Computed values

With r2SCAN, we obtain for Co2Fe8Ge in C2/m a D_calc of 8.17 g/cc, an E_compound − E_competing phases of 53 meV/atom, an energy of cohesion of 4.67 eV per atom and a DOS(E_F) of 0.49 per eV per atom.
With r2SCAN, we obtain for C2S2ScZr3 in P3m1 a B_0 of 162 GPa.
In experiments on unstrained B (β, R-3m), the thermal conductivity is 27.6 W/(m K) (300 K). In experiments on unstrained B (β-rhombohedral, R-3m), the thermal conductivity is 27.4 W/(m K) (298 K). With PBEsol, we obtain for alpha-B in R-3m (+1.5% uniaxial strain along [11-20]) a min. optical phonon freq. at Γ (imag. as negative) of 487.9 cm-1, an average κ_L at room temperature of 111.0 W m⁻¹ K⁻¹, a phonon thermal conductivity perpendicular to the c-axis at room temperature of 86.68 W m⁻¹ K⁻¹, a phonon thermal conductivity along the c-axis at room temperature of 159.7 W m⁻¹ K⁻¹ and an average lattice thermal conductivity of the isotopically pure crystal at room temperature of 129.0 W m⁻¹ K⁻¹.
With r2SCAN with HSE06 band edges, we obtain for a niobium interstitial in sulvanite Cu3NbS4 a (+3/+2) thermodynamic transition level above the valence band edge of 0.06 eV, a (+3/+2) thermodynamic transition level below the conduction band edge of 2.57 eV, a (+2/+1) thermodynamic transition level above the valence band edge of 0.89 eV, a (+1/0) thermodynamic transition level above the valence band edge of 1.84 eV and a (+1/0) thermodynamic transition level below the conduction band edge of 0.79 eV.
With HSE06, we obtain for LiTaIrAl in F-43m an average volume per atom of 14.3 A^3/atom.
With r2SCAN, we obtain for AlGe3Zr2 in Amm2 an elastic tensor component C44 of 88.2 GPa, an elastic tensor component C55 of 78.9 GPa and an elastic tensor component C66 of 122 GPa.
Calculations on Sr vacancy in SrMgZnF6 in P-31c (in the growth that favours it most) with r2SCAN with HSE06 band edges (remark: further charges may be stable) yield a midgap formation energy of 0.01 eV.
With r2SCAN, we obtain for CF3Y3 in R-3 an average volume per atom of 16.0 A^3/atom.
With LDA, we obtain for Pt5W in P4/mmm (at 16 GPa) a DOS within ~0.2 eV of E_F of 1.129 states/eV per atom.
With r2SCAN+rVV10, we obtain for BaCaCdCl6 in P-31c an energy above hull (E_hull) of 48 meV/atom, an energy of cohesion of 3.89 eV per atom and a D_calc of 3.08 g/cc.
With r2SCAN+U, we obtain for Sc2AlMoO6 in R3 a phonon free energy at 50 K of 73 meV/atom, a phonon free energy at 100 K of 72 meV/atom, a phonon free energy at 200 K of 67 meV/atom, a phonon free energy at 298 K of 54 meV/atom, a phonon free energy at 600 K of -19 meV/atom and a phonon free energy at 1000 K of -170 meV/atom.
Calculations on Cu2La in P6/mmm with r2SCAN yield a mean force-constant self-term for La of 67 N/m and a mean force-constant self-term for Cu of 67 N/m.
Calculations on Mg2Pd6Te in P-62m with r2SCAN yield a Pd 4d contribution to N(E_F) in states per eV per Pd atom of 0.21, a Te 5s contribution to N(E_F) in states per eV per Te atom of 0.058 and a Te 5p contribution to N(E_F) in states per eV per Te atom of 0.33.
Calculations on S6Sb2Si3 in P-1 with DD-RSH-CAM with spin-orbit coupling yield a theoretical E_g of 1.68 eV.
With r2SCAN, we obtain for Ag4Ga3La2Mg in P-4m2 a lanthanum electric field gradient (V_zz) of 6.77 ×10²¹ V/m², a quadrupole asymmetry parameter for lanthanum of 0.27, an absolute value of the nuclear quadrupole coupling constant of lanthanum of 33.7 MHz, a highest pure quadrupole resonance frequency of lanthanum of 7.17 MHz, a magnesium electric field gradient (V_zz) of -0.10 ×10²¹ V/m² and a quadrupole asymmetry parameter for magnesium of 0.00.
With r2SCAN, we obtain for SeTi3 in Cmcm a Δ_SC of 0.14 meV, a spread in the pairing gap Δ of 69 %, a λ_L of 100 nm, a coherence length in the superconducting state of 220 nm, a phonon-enhanced Sommerfeld coefficient of 9.4 mJ/(K² mol of formula units) and a N(E_F) for both spins of 0.69 per eV per atom.
Calculations on orthorhombic Ir3Si4(100) on top of orthorhombic GeS(100) with r2SCAN+rVV10 (remark: this method failed a lab check: work of separation) yield an interfacial work of separation of 1.38 J/m^2.
With HSE06, we obtain for AgAl4CuNi6 in I4/mmm an average volume per atom of 12.0 A^3/atom.
With r2SCAN, we obtain for BaNiRhSn2 in I-4m2 a barium electric field gradient (V_zz) of -8.66 ×10²¹ V/m², a quadrupole asymmetry parameter for barium of 0.00, an absolute value of the nuclear quadrupole coupling constant of barium of 49.4 MHz, a highest pure quadrupole resonance frequency of barium of 24.7 MHz, a nickel electric field gradient (V_zz) of 0.11 ×10²¹ V/m² and a quadrupole asymmetry parameter for nickel of 0.00.
With r2SCAN, we obtain for 6-MnP4 an effective electron mass at 5° to the a* axis of 1.5 m₀, a m_e* at 16° from [11−1] of 3.5 m₀ and a m_e* at 27° from [111] of 5.1 m₀.
With r2SCAN, we obtain for Ag3F7Pt in Cm an effective electron mass at 6° to the a* axis of 0.62 m₀, an electron mass parallel to the b-axis of 0.66 m₀ and an electron effective mass m_e* at 6° from c of 0.67 m₀.
With LDA, we obtain for La3SnO in Pm-3m (-1.6% biaxial strain in the (001) plane) a min. optical phonon freq. at Γ (imag. as negative) of 97.21 cm-1.
Calculations on Cu3PdY3 in Imm2 with r2SCAN yield an unscreened plasma frequency of 3.80 eV, a Fermi-surface rms average of v_F of 4.05 ×10⁵ m/s, a product of electrical resistivity ρ and carrier mean free path λ of 15.2 ×10⁻¹⁶ Ω m², a lowest plasma frequency ω_p of 3.53 eV, a maximum plasma energy ħω_p of 4.23 eV and a product of resistivity and electron mean free path along the most favourable axis of 11.9 ×10⁻¹⁶ Ω m².
With r2SCAN+rVV10, we obtain for AlSe2Ta4Te6 in Imm2 an average volume per atom of 25.8 A^3/atom.
Calculations on BaH4O6 in P1 with r2SCAN yield a hole mass m_h at 9 degrees from [111] of 9.7 m₀ and a hole mass m_h at 18 degrees from [11−1] of 19 m₀.
Calculations on Ru4Ta in I4/m with MACE-MPA-0 (machine-learned potential) yield a formation energy per atom of -0.08 eV per atom.
Calculations on Cd3Mg2S4Te (10-2) in P21 with r2SCAN yield a surface energy of 0.42 J/m^2.
Calculations on the SrCl2(H2O)2 homobilayer with r2SCAN+rVV10 yield a work of adhesion of 0.574 J/m^2, a shear stiffness K_s of 32.1 GPa/nm and an interlayer gap between outermost atomic planes of 1.41 Å.
With r2SCAN, we obtain for RuZn3 in Pm-3m a Ru 4d contribution to N(E_F) in states per eV per Ru atom of 0.79 and a Zn 3d contribution to N(E_F) in states per eV per Zn atom of 0.008.
Calculations on PdSn3 in Cmce (+1% biaxial strain in the (001) plane) with r2SCAN yield a longest Pd–X distance (X = first-shell neighbor) of 2.966 Å and an ε_⊥ (normal to the (001) plane) of -0.718 %.
Calculations on Ce3Se8Tl3Zr in R-3m with r2SCAN+rVV10 yield a closest Zr–Se contact distance of 2.73 Å, a closest Ce–Se contact distance of 2.95 Å and a closest Tl–Se contact distance of 3.28 Å.
With r2SCAN, we obtain for Ga16Hf6Rh7 in Fm-3m a CIELAB lightness L* of 77, a color coordinate a* of -5, a b* of 2 and a C* of 5.